Calculated properties

r²SCAN run on PtRhMnTi (space group No. 216) finished: orbital-resolved DOS at E_F for Ti 3d (eV⁻¹ per Ti atom) = 1.08, orbital-resolved DOS at E_F for Mn 3d (eV⁻¹ per Mn atom) = 0.21, orbital-resolved DOS at E_F for Rh 4d (eV⁻¹ per Rh atom) = 0.61, orbital-resolved DOS at E_F for Pt 5d (eV⁻¹ per Pt atom) = 0.43